crystal & space group & system & experiment & functional & remark & result \\
\hline
Rb$_{6}$CaI$_{8}$ & R$\bar{3}$ & - & - & r2SCAN+rVV10 & - & nearest neighbours (Ca–I) 3.15 Å; nearest neighbours (Rb–I) 3.64 Å \\
MgSnN2 & I-42d & - & - & r2SCAN & - & largest Pockels coefficient 0.49 pm/V; largest n3r 6.31 pm/V; largest n3r over the permittivity along the field 0.62 pm/V \\
SiC & P63mc (4H) & - & - & r2SCAN+rVV10 & - & calculated band gap 2.6 eV \\
Mg10Zn3In3 & P-62m & - & - & r2SCAN & - & electrons outside the atoms per formula unit 0.18 \\
orthorhombic ZnSb & - & C dopant on a Sb site (C$_{Sb}$), in the growth limit that most favours this defect & - & r2SCAN with HSE06 band edges & - & formation energy with Fermi level at valence band top (charge 0) 3.23 eV; formation energy with Fermi level at valence band top (charge -1) 3.23 eV \\
BaPt$_{5}$Ge$_{2}$ & Immm & - & - & r2SCAN & - & magnetic moment 0.0 μB/atom \\
Ti$_{2}$Ta$_{5}$(100) slab & I4/mmm & 4.9 Å thick film & - & r2SCAN & - & density of states within about 0.2 eV of the Fermi level 0.992 states/eV per atom \\
RbLaSiS$_{4}$ & Pnma & - & - & r2SCAN+rVV10 & has imaginary modes; without LO-TO splitting & highest zone-center phonon 570 cm-1 \\
C$_{20}$H$_{16}$Cu$_{2}$N$_{4}$O$_{21}$V$_{8}$ & P$\bar{1}$ & - & - & r2SCAN+rVV10 & - & field gradient Vzz (Cu) -10.4 ×10²¹ V/m²; field gradient's asymmetry (Cu) 0.13; quadrupole coupling size (Cu) 55.6 MHz; highest NQR line (Cu) 27.9 MHz \\
Ba$_{4}$B$_{2}$ON$_{4}$ & Cmce & - & - & r2SCAN & - & vibrational free energy (50 K) 66 meV/atom; vibrational free energy (100 K) 62 meV/atom; vibrational free energy (200 K) 45 meV/atom; vibrational free energy (298 K) 20 meV/atom; vibrational free energy (600 K) -95 meV/atom; vibrational free energy (1000 K) -302 meV/atom \\
Ag15InSn4 & P4/mmm & neutral Sn-on-Ag antisite (site 4 of 6), 40-atom cell & - & PBEsol & doubtful & density of states within about 0.4 eV of the Fermi level 0.335 states/eV per atom \\
AgGa & Pnma & NSP calculation & - & r2SCAN & - & density 8.45 g/cm³; cohesive energy 2.84 eV/atom; states at Fermi level 0.228 per eV per atom \\
ZrGeSi$_{2}$O$_{8}$ & Pm & - & - & mTASK & - & hole mass (harmonic mean over directions) 1.653 m_e \\
rhombohedral AuCrS2 & R-3m & (10-10) plane strained biaxially by +1% & - & r2SCAN+rVV10 & - & largest spin moment on one atom 2.887 μB \\
Sr$_{8}$MgMn$_{3}$Ge$_{8}$O$_{4}$S$_{24}$ & I$\bar{4}$ & - & - & r2SCAN & - & density 3.37 g/cm³; energy above competing phases -3 meV/atom; cohesive energy 4.39 eV/atom \\
BaSe & Pm-3m & (111) surface, ending in half a plane of Se over Ba, from the bulk band edges & BaSe (cubic, Fm-3m): surface ionisation energy = 4.7 eV (298 K, photoelectric threshold) & HSE06 & - & surface ionization energy 4.7 eV \\